Calculated properties

Q: What does r²SCAN+U give for fresnoite-type Cs2V3O8?
A: The unit cell volume (26 atoms) is 484.4 Å³.

Q: What does DFT (PBEsol) give for Si5Ge4Sn (R3m)?
A: The volume of the conventional unit cell (hexagonal axes) is 669.2 Å³ and the number of formula units Z is 3.

Q: What does r²SCAN+rVV10 give for lead selenide (P63/mmc, hexagonal)?
A: The unit-cell volume (8 atoms) is 233.2 Å³.

Q: What does DFT (r2SCAN) give for Ce2CoNi2 (C2/m)?
A: The volume of the unit cell (Z = 2) is 172.3 Å³.

Task: estimate the PET-OMAD-S (machine-learned potential) result for ordered AlP0.875As0.125 (Cm, monoclinic).
Answer: unit cell volume (32 atoms) 682.1 Å³ and volume per atom 21.31 Å³

Task: estimate the DFT (r2SCAN) result for inverse spinel CuGa2O4 (Imma).
Answer: volume of the conventional unit cell (Z = 4) 285.9 Å³

Q: What does SOGGA give for IrInS (Pmn21, orthorhombic)?
A: The volume of the unit cell is 106.6 Å³, the number of formula units Z is 2 and the volume per atom is 17.77 Å³.

Q: What does DFT (r2SCAN) give for SrMgSiO4 (P212121, orthorhombic)?
A: The cell volume (28 atoms) is 345.5 Å³.